Formula & Symmetry & Method & Remark & Net moment per formula unit [μB] \\
\hline
Nb6Mn3O11 & P-3m1 & r2SCAN+U & the magnetic order is undecided & 0.00 \\
bismuth magnesium titanate & R3 & r2SCAN meta-GGA & - & 0.00 \\